DFT results

Q: What does DFT (r2SCAN) give for orthorhombic HfCrAgS4 (Imma)?
A: The silver electric field gradient (Vzz) is -4.14 ×10²¹ V/m², the (Vxx − Vyy)/Vzz at the Ag site is 0.69, the chromium electric field gradient (Vzz) is -1.05 ×10²¹ V/m², the (Vxx − Vyy)/Vzz at the Cr site is 0.51, the absolute value of the nuclear quadrupole coupling constant of chromium is 3.81 MHz and the highest-frequency Cr NQR line is 1.98 MHz.

Q: What does DFT (r2SCAN) give for tetragonal Hf4SiAs (P4/mcc)?
A: The hafnium electric field gradient (Vzz) is 7.27 ×10²¹ V/m², the (Vxx − Vyy)/Vzz at the Hf site is 0.63, the absolute value of the nuclear quadrupole coupling constant of hafnium is 593 MHz, the highest-frequency Hf NQR line is 122 MHz, the silicon electric field gradient (Vzz) is 4.52 ×10²¹ V/m² and the (Vxx − Vyy)/Vzz at the Si site is 0.00.

Task: estimate the DFT (r2SCAN) result for Sc4Co2RhGa (R-3m).
Answer: cobalt electric field gradient (Vzz) -0.69 ×10²¹ V/m², (Vxx − Vyy)/Vzz at the Co site 0.00, absolute value of the nuclear quadrupole coupling constant of cobalt 6.98 MHz, highest-frequency Co NQR line 1.50 MHz, rhodium electric field gradient (Vzz) 1.64 ×10²¹ V/m² and (Vxx − Vyy)/Vzz at the Rh site 0.00

Task: estimate the DFT (r2SCAN) result for NaIn(PO4)F (C2/c).
Answer: sodium electric field gradient (Vzz) 1.87 ×10²¹ V/m², (Vxx − Vyy)/Vzz at the Na site 0.71, absolute value of the nuclear quadrupole coupling constant of sodium 4.70 MHz, highest-frequency Na NQR line 2.54 MHz, indium electric field gradient (Vzz) 7.81 ×10²¹ V/m² and (Vxx − Vyy)/Vzz at the In site 0.36

Q: What does r2SCAN+rVV10 give for tetragonal CdK2GeTe4 (I-42m)?
A: The germanium electric field gradient (Vzz) is -0.61 ×10²¹ V/m², the (Vxx − Vyy)/Vzz at the Ge site is 0.00, the absolute value of the nuclear quadrupole coupling constant of germanium is 2.89 MHz, the highest-frequency Ge NQR line is 0.481 MHz, the tellurium electric field gradient (Vzz) is 51.1 ×10²¹ V/m² and the (Vxx − Vyy)/Vzz at the Te site is 0.61.

Task: estimate the r2SCAN+rVV10 result for TaC10N2H10Cl4 (C2/m).
Answer: nitrogen electric field gradient (Vzz) -4.89 ×10²¹ V/m², (Vxx − Vyy)/Vzz at the N site 0.14, absolute value of the nuclear quadrupole coupling constant of nitrogen 2.42 MHz, highest-frequency N NQR line 1.89 MHz, tantalum electric field gradient (Vzz) 24.8 ×10²¹ V/m² and (Vxx − Vyy)/Vzz at the Ta site 0.30

Q: What does DFT (r2SCAN) give for cubic PtCo6Y12 (Im-3)?
A: The platinum electric field gradient (Vzz) is 0.00 ×10²¹ V/m².

Task: estimate the DFT (r2SCAN) result for cubic BiRb3O3 (P213).
Answer: bismuth electric field gradient (Vzz) -47.1 ×10²¹ V/m², (Vxx − Vyy)/Vzz at the Bi site 0.00, absolute value of the nuclear quadrupole coupling constant of bismuth 481 MHz, highest-frequency Bi NQR line 80.1 MHz, oxygen electric field gradient (Vzz) 8.56 ×10²¹ V/m² and (Vxx − Vyy)/Vzz at the O site 0.14